r2SCAN meta-GGA gives the (110) surface of NiCuAl (I4mm) (6.2 Å film) a calculated bandgap of 0.00 eV. r2SCAN+rVV10 gives hexagonal Zr5Al3C(10-10) on a cubic GaAs(110) substrate a shortest nearest-neighbour distance across the interface of 2.50 Å and an interface dipole Δ of 0.225 eV. r2SCAN meta-GGA gives Ni3Ti-type TiPt3 an avg. Bader vol. (Ti) of 8.8 Å³ and an avg. Bader vol. (Pt) of 17.2 Å³. r2SCAN meta-GGA gives orthorhombic La3Cu4Ga4 (Immm, orthorhombic) a L* of 77, a colour parameter a* of 1, a CIELAB b* of 5 and a chroma in the CIE L*a*b* colour space of 5.